First-principles data

rhombohedral FeLaO3, biaxially strained by -2.4% in the (0001) plane
functional: r2SCAN meta-GGA
perpendicular strain ε⊥ along the (0001) normal: 1.281 %

ZrHfSi2C4 (space group P3m1), biaxially strained by +1.5% in the (0001) plane
functional: r2SCAN meta-GGA
perpendicular strain ε⊥ along the (0001) normal: -0.891 %